First-principles data

r2SCAN+U run on AlFe3Ni2O8 in Imma finished: cell volume V = 572.3 Å³, number of atoms in the cell = 56
PET-MAD-S 1.6 (machine-learned potential) run on Nb16AgAu in C2/m finished: cell volume V (36 atoms) = 651.4 Å³